| Compound | Space group | Theory | Result |
|---|---|---|---|
| ZrCr2H4 | No. 88 | r2SCAN meta-GGA | net magnetization 0.0 μB per atom |
| Ag2HF3 | No. 2 | r2SCAN meta-GGA | net magnetization 0.0 μB per atom |
| ScInGaN3 | No. 156 | DFT (PBE) | computed smallest direct gap 1.761 eV |
| NaTlO2 | No. 166 | MS2 | effective mass of electrons 0.23 m_0 |